Computed values

Q: What does r²SCAN+rVV10 give for Y3BiAs (space group Pnma)?
A: The ρλ along the worst axis is 82.4 ×10⁻¹⁶ Ω m².

Q: What does r²SCAN with HSE06 band edges give for Li at an interstitial site in cubic Mg₃P₂?
A: The charge-state transition level (+1/0) referenced to the VBM is 2.20 eV and the charge-state transition level (+1/0) under the CBM is 0.04 eV.